* B2 Mn5 [C2/c, No. 15], ε = +3% along [010], all other strain components zero: CHGNet 0.3.0 (machine-learned potential) energy relative to the unstrained structure 7.080 meV/atom, uniaxial tensile stress (negative in compression) 7.447 GPa
* F2 Fe1 Sn2 Te2 [P4̄m2, No. 115]: HSE06 hybrid DFT (remark: doubtful: the cell isn't fully relaxed) ΔEf -1.0 eV atom⁻¹
* SrCaF5 [P4/mmm]: r2SCAN meta-GGA R(450 nm) 1 %, R(550 nm) 15 %, R(633 nm) 19 %, R(650 nm) 18 %
* As4 Cu1 Ir3 La2 [P4̄m2, No. 115]: r2SCAN meta-GGA imaginary part of the interband dielectric function at 0.5 eV 64, imaginary part of the interband dielectric function at 0.75 eV 36, imaginary part of the interband dielectric function at 1 eV 26, imaginary part of the interband dielectric function at 1.25 eV 22, imaginary part of the interband dielectric function at 1.5 eV 16, imaginary part of the interband dielectric function at 2 eV 10